Cu2ZnO4 (I4_1/amd) was studied in r²SCAN, where its heat of formation equals -0.89 eV/atom.
Li3PaI7 (Cm) was studied in HSE06, where its theoretical smallest direct band-gap energy E_g,dir equals 3.22 eV.